DFT results

Calculations on CaYAuGa (P4mm) with r²SCAN yield an Y 4d electron count per atom (filled states) of 2.2, an occupied Y 4d band center relative to the Fermi level of -2.52 eV, an Au 5d electron count per atom (filled states) of 9.7, an occupied Au 5d band center relative to the Fermi level of -4.85 eV, a Ga 4s electron count per atom (filled states) of 1.4 and an occupied Ga 4s band center relative to the Fermi level of -6.06 eV.
With a learned potential, harmonic, on a structure that the potential relaxed and DFT didn't, we obtain for NbSbO4 (Pc) a lowest Γ-point optical phonon frequency from a machine-learned potential (negative if imaginary) of 92 1/cm, a ML-potential frequency of the top Gamma-point phonon excluding the LO shift of 794 1/cm, a phonon ω_min over cell-doubling q (ML potential, < 0 if imaginary) of 58 1/cm, a frequency of the most unstable phonon mode with a machine-learned interatomic potential (negative, or 0 if all modes are stable) of 0 1/cm, an upper limit of the phonon spectrum predicted by an ML potential of 867 1/cm and a mean phonon frequency ⟨ω⟩ (MLIP) of 346 1/cm.
With r²SCAN, we obtain for tetragonal Rh2MnSb a V_zz(Sb) of -4.00 ×10²¹ V/m², a η_Q(Sb) of 0.00, a Sb NQCC (absolute value) of 52.5 MHz and a Sb NQR frequency ν_NQR (highest line) of 15.8 MHz.
Calculations on Sr2TeSe (R-3m) with r²SCAN+rVV10 yield a K_0 of 41 GPa.
With r²SCAN, we obtain for Ti4CP2 (Pbam) a Bader volume averaged over Ti sites of 10.2 Å3, a Bader volume averaged over C sites of 14.7 Å3 and a Bader volume averaged over P sites of 22.4 Å3.
Calculations on Cs4Ac3BiS8 (R-3m) with r²SCAN+rVV10 shifted to the HSE06 gap yield a direct absorption onset at α = 1 μm⁻¹ of 3.70 eV, a calculated absorption onset relative to the band gap of 0.35 eV, a direct absorption onset at α = 10 μm⁻¹ of 3.88 eV, an α_dir(589 nm) of 0.00 per μm and an ideal solar conversion efficiency of a 0.5 micron thick PV cell without phonon-assisted absorption of 0.5 %.
With r²SCAN, we obtain for a neutral Cu interstitial (Cu_i) in KNaTiF6 (P312) (27-site supercell) a largest displacement magnitude among host-lattice atoms of 0.262 Å.
With HSE, we obtain for Sr(AsF6)(BF4) (Pnma) a calculated VBM–CBM gap of 8.0 eV.